DFT results

r2SCAN+rVV10 with HSE06 band edges run on rhombohedral Ga2O3(01-12) on 4H SiC(11-20) finished: barrier height for holes going from Ga2O3 to SiC = -2.31 eV, barrier height for electrons going from SiC to Ga2O3 = -0.820 eV
r2SCAN+U run on monoclinic Cu2 Mn1 O6 Ti1 in P2/m finished: density = 5.32 g/cm³, signed distance to the hull of all other phases (positive above) = 33 meV/atom
DFT-r2SCAN run on cubic perovskite CsMgF3 finished: electronic part of the relative permittivity (εel) = 2.37, ionic dielectric constant = 4.71, refractive index (RI) = 1.54, birefringence = 0.000, sub-gap reflectivity R = 0.045, electronic polarizability = 5.53 Å³ per formula unit
DFT-r2SCAN run on SrCa8N6 in C2/m finished: theoretical bandgap = 1.93 eV
DFT-r2SCAN run on SrCuCrS3 in P21/m finished: electron effective mass along b = 1.0 m_e, electron effective mass along the c axis = 13 m_e, effective electron mass along a* = 19 m_e
DFT-r2SCAN run on tetragonal Cu2 Mn1 S4 Si1 in I-42m, T = 300 K finished: lattice thermal conductivity along the a axis = 5.7 W/m-K, κL along b = 5.7 W/m-K, lattice thermal conductivity along the c axis = 5.3 W/m-K
r2SCAN+U run on monoclinic Fe1 O8 P2 Rb3 in C2/m finished: O 2p electron count per atom (filled states) = 5.1, barycentre of the filled part of the O 2p band referenced to the valence band edge Ev = -2.53 eV
r2SCAN+rVV10 run on monoclinic Br6 In1 Ir1 in C2 finished: electron m* at 6° relative to [101] = 0.88 m_e, electron effective mass along b = 3.2 m_e, electron m* at 5° relative to [10−1] = 11 m_e
r2SCAN+U run on Sr5Ti5O13 in P-1 finished: bulk modulus divided by modulus of rigidity = 1.86, compressional wave velocity = 6.91 km/s, shear sound velocity = 3.87 km/s, average sound speed v_avg = 4.30 km/s, θD = 542 K, amorphous limit of the lattice thermal conductivity = 1.5 W/m-K
DFT-r2SCAN run on BaSrLaBiO6 in P-1 finished: elastic tensor component C44 = 49.5 GPa, elastic tensor component C55 = 42.3 GPa, elastic tensor component C66 = 64.1 GPa, elastic tensor component C14 = 3.4 GPa, elastic tensor component C15 = 0.7 GPa, elastic tensor component C16 = 4.4 GPa
DFT-HSE06 run on monoclinic Ag1 Au1 K2 S2 in C2/m finished: conduction-band effective mass = 0.42 m_e
DFT-r2SCAN run on La2Pt3Al4Ge in P-4m2 finished: unscreened plasma energy of the conduction electrons = 3.99 eV, lowest principal unscreened plasma frequency = 2.03 eV, energy of the lowest plasmon mode = 14.79 eV, localized surface plasmon resonance quality factor −ε1/ε2 at 633 nm = 0.17, solar absorptance at zero transmittance = 39 %, VLT (10 nm film) = 30 %